First-principles data

- In2Ti3TeO12 in C2: r²SCAN conventional cell volume (36 atoms) 411.8 Å³
- Bi2Pb3S6 in R-3m: rVV10 conventional cell volume (hexagonal axes, Z = 3) 893.9 Å³
- SnHfGa2O7 in P-1: HSE conventional cell volume (22 atoms) 254.1 Å³
- AlTiN2 in P3m1: GGA-PBEsol conventional cell volume 45.07 Å³, number of formula units Z 1